Task: estimate the LAK result for Na$_3$Sn$_2$ClF$_6$ in R$\bar{3}$c.
Answer: energy of formation -2.68 eV/atom

Q: What does r2SCAN meta-GGA give for TiTa$_2$Al in P4/mmm?
A: The energy of formation is -0.19 eV/atom.

Task: estimate the r²SCAN+U+rVV10 result for RbFe$_2$I$_8$ in C2/m.
Answer: energy of formation -0.41 eV/atom

Task: estimate the SCAN result for Ba2TlNbO6 in Fm-3m.
Answer: energy of formation -2.66 eV/atom

Task: estimate the r²SCAN+rVV10 result for RbLiNp2Te4 in Cmcm.
Answer: energy of formation -1.36 eV/atom

Q: What does N12 give for La$_3$NOS$_2$ in C2/m (remark: doubtful: it includes the strain energy of another functional's geometry)?
A: The energy of formation is -2.29 eV/atom.

Q: What does r2SCAN meta-GGA give for La$_2$MgAl$_7$ in P$\bar{4}$m2?
A: The energy of formation is -0.37 eV/atom.

Q: What does r²SCAN+rVV10 give for Tl2PtI4 in P4/mmm?
A: The energy of formation is -0.45 eV/atom.

Q: What does r²SCAN+rVV10 give for Th3As2Se in Immm?
A: The energy of formation is -1.67 eV/atom.

Task: estimate the r2SCAN meta-GGA result for La$_2$Pd$_3$AlGe$_4$ in P$\bar{4}$m2.
Answer: energy of formation -0.84 eV/atom

Task: estimate the r2SCAN meta-GGA result for Mg$_4$Sc$_4$CoNi in Cmmm.
Answer: energy of formation -0.22 eV/atom

Task: estimate the BEEF-vdW result for 3R-CuGaO$_2$.
Answer: energy of formation -1.31 eV/atom

Q: What does r2SCAN meta-GGA give for PdPt$_2$Bi in Imma?
A: The energy of formation is -0.07 eV/atom.

Q: What does r2SCAN meta-GGA give for La$_4$NiAg$_3$ in P4/mmm?
A: The energy of formation is -0.23 eV/atom.

Q: What does r²SCAN0 give for Cr$_2$GeC MAX phase?
A: The energy of formation is 0.08 eV/atom.

Task: estimate the r2SCAN meta-GGA result for Ca3Ag4Sn7 in C2/m.
Answer: energy of formation -0.30 eV/atom

Task: estimate the DFT (PBEsol) result for Si13C in Imm2.
Answer: energy of formation 0.09 eV/atom

Task: estimate the DFT-LDA result for Sr$_4$Te$_3$S in Pm$\bar{3}$m (remark: doubtful: it includes the strain energy of another functional's geometry).
Answer: energy of formation -1.81 eV/atom

Q: What does HSE06 hybrid DFT give for MnPdP in P$\bar{6}$2m (remark: not the ground state)?
A: The energy of formation is -0.65 eV/atom.

Task: estimate the MACE-MPA-0+D3(BJ) (machine-learned potential) result for an isolated sheet of InGeS$_3$ in C2/m (1 layer).
Answer: energy of formation -0.42 eV/atom

Task: estimate the DFT-LDA result for L12 Cu3Ag in Pm-3m.
Answer: energy of formation 0.08 eV/atom

Task: estimate the r2SCAN meta-GGA result for Cu$_3$NbSe$_3$S in R3m.
Answer: energy of formation -0.64 eV/atom

Task: estimate the DFT-LDA result for RbKBaSrCl$_6$ in R3.
Answer: energy of formation -2.69 eV/atom

Task: estimate the r²SCAN, corrected for spin-orbit coupling result for RhSn$_2$ in I4/mcm.
Answer: energy of formation -0.35 eV/atom

Task: estimate the r²SCAN+rVV10 result for a disordered solid solution of Bi$_2$Te$_2$Se$_{0.733}$S$_{0.267}$ in R$\bar{3}$m.
Answer: energy of formation -0.34 eV/atom

Task: estimate the vdW-DF-cx result for K$_2$Au$_2$SnS$_4$ in P$\bar{1}$.
Answer: energy of formation -0.68 eV/atom

Q: What does AM05 give for Pt$_6$CuAgZn in Fmm2 (remark: doubtful: it includes the strain energy of another functional's geometry)?
A: The energy of formation is -0.12 eV/atom.

Q: What does r2SCAN meta-GGA give for IrSi3P3 in P1?
A: The energy of formation is -0.42 eV/atom.

Q: What does PET-MAD-S 1.6 (machine-learned potential) give for K4Cd4As2BiSb in I4mm?
A: The energy of formation is -0.52 eV/atom.

Task: estimate the OFR2 result for PdSi$_2$ in C2/m.
Answer: energy of formation -0.16 eV/atom

Task: estimate the r²SCAN+U result for Ce$_2$Cl$_5$F$_2$ in Cmmm.
Answer: energy of formation -2.90 eV/atom

Q: What does r2SCAN meta-GGA give for YIrSn in P$\bar{6}$2m?
A: The energy of formation is -0.91 eV/atom.